SevenNet-l3i5 (machine-learned potential) gives Sc$_{3}$GaO (P6$_{3}$/mmc, #194) a cell volume of 168.5 Å³ and a number of atoms in the cell of 10.

DFT-r2SCAN gives ZnZr$_{3}$O (Pm-3m, #221) a unit cell volume (5 atoms) of 86.06 Å³.

PBEsol+U predicts that Mg$_{2}$CdZnTeSe$_{3}$ (Pmm2, #25) has a unit-cell volume of 216.4 Å³, a number of formula units Z of 1 and a volume per atom of 27.05 Å³.

PBE+D3(BJ) gives BiNbAs2Cl2 (P-6m2) a unit-cell volume (Z = 1) of 129.7 Å³.

PET-OMAD-S (machine-learned potential) gives ordered Zr$_{0.5}$Hf$_{0.5}$S$_{2}$ (Cmmm, #65) a unit-cell volume (12 atoms) of 267.6 Å³.

r2SCAN+U gives Nd$_{2}$NiO$_{4}$ (P4$_{2}$/ncm, #138) a volume of the unit cell of 368.5 Å³ and a number of formula units Z of 4.

DFT-r2SCAN gives Sr$_{16}$LaSc$_{31}$O$_{64}$ (Cm, #8) a cell volume of 2849 Å³ and a number of atoms in the cell of 224.

PET-OMat-S (machine-learned potential) predicts that Sc$_{2}$BiSbSe$_{2}$ (P4mm, #99) has a cell volume V (6 atoms) of 150.6 Å³ and a volume per atom of 25.10 Å³.

r2SCAN+rVV10 gives TlHgCl$_{3}$ (Pnma, #62) a unit-cell volume (20 atoms) of 536.0 Å³.

DFT-PBEsol gives Ca3PBr3 (Pm-3m) a unit cell volume (Z = 1) of 195.5 Å³.

DFT-r2SCAN gives Sc$_{3}$YAl$_{2}$N$_{6}$ (Pmm2, #25) a unit cell volume (Z = 1) of 132.7 Å³.

DFT-PBEsol predicts that Hf$_{2}$W$_{3}$Mn (R-3m, #166) has a cell volume V (hexagonal axes) of 302.5 Å³, a number of formula units Z of 3 and a volume per atom of 16.80 Å³.

DFT-r2SCAN gives low-cristobalite AlPO4 (C2221) a volume of the conventional unit cell (24 atoms) of 353.4 Å³.

DFT-PBEsol gives Pt$_{2}$SeTe$_{3}$ (P1, #1) a unit cell volume of 138.9 Å³ and a number of formula units Z of 1.

SCAN gives ZrTaNbSi$_{6}$ (P2, #3) a unit-cell volume of 135.2 Å³, a number of formula units Z of 1 and a volume per atom of 15.03 Å³.

DFT-PBE gives AlI$_{3}$ (P2$_{1}$/c, #14) a cell volume of 878.9 Å³ and a number of atoms in the cell of 16.

DFT-r2SCAN gives K$_{3}$SrSi$_{8}$ (P-3m1, #164) a cell volume V (Z = 1) of 298.0 Å³.

vdW-DF-cx predicts that PtAuAl$_{2}$ (Fm-3m, #225) has a unit cell volume of 243.2 Å³, a number of atoms in the cell of 16 and a volume per atom of 15.20 Å³.

DFT-r2SCAN predicts that Sr$_{2}$ZrSnO$_{6}$ (P4/mmm, #123) has a conventional cell volume (10 atoms) of 138.8 Å³ and a volume per atom of 13.88 Å³.

r2SCAN+SOC gives SrGa (C2/m, #12) a cell volume V of 273.7 Å³ and a number of atoms in the cell of 8.

DFT-PBEsol gives Ti$_{2}$VAlC$_{2}$ (P3m1, #156) a volume of the conventional unit cell of 141.8 Å³, a number of atoms in the cell of 12 and a volume per atom of 11.82 Å³.

DFT-PBEsol gives SrSc$_{2}$PbO$_{6}$ (P4/mmm, #123) a volume of the unit cell of 136.8 Å³, a number of atoms in the cell of 10 and a volume per atom of 13.68 Å³.

DFT-PBEsol predicts that B1 LiCl has a conventional cell volume (Z = 4) of 131.7 Å³.

r2SCAN+rVV10 gives laffittite (AgHgAsS$_{3}$) a conventional cell volume of 526.8 Å³ and a number of atoms in the cell of 24.

DFT-PBE predicts that NbRuCoAl (P4mm, #99) has a cell volume (4 atoms) of 56.15 Å³.

r2SCAN+rVV10 gives Cd4TeSeS2 (I-42m) a conventional cell volume of 449.0 Å³, a number of formula units Z of 2 and a volume per atom of 28.06 Å³.

r2SCAN+rVV10 predicts that TlPb$_{2}$BrCl$_{4}$ (C2/m, #12) has a unit-cell volume of 457.4 Å³, a number of atoms in the cell of 16 and a volume per atom of 28.59 Å³.

DFT-PBE predicts that YCoGe (Pnma, #62) has a conventional cell volume (12 atoms) of 210.5 Å³ and a volume per atom of 17.54 Å³.

HSE06+D3 gives wurtzite InAs (P63mc) a cell volume V of 109.3 Å³, a number of formula units Z of 2 and a volume per atom of 27.33 Å³.

HSE06+D3 predicts that tetragonal AgInS$_{2}$ has a unit cell volume of 379.7 Å³ and a number of atoms in the cell of 16.

DFT-PBE gives CrHS$_{2}$ (R3m, #160) a unit cell volume (hexagonal axes, Z = 3) of 195.4 Å³.

DFT-r2SCAN predicts that Ti$_{3}$BO (Pnma, #62) has a unit cell volume of 230.0 Å³, a number of formula units Z of 4 and a volume per atom of 11.50 Å³.